Computed values

According to r2SCAN+rVV10, PbGd2I2 (space group P-3m1) has a normalized first moment of the occupied Gd 4f projected density of states about the VBM of -5.90 eV, an iodine 5p occupation number per atom of 5.3 and a normalized first moment of the occupied I 5p projected density of states about the VBM of -3.93 eV.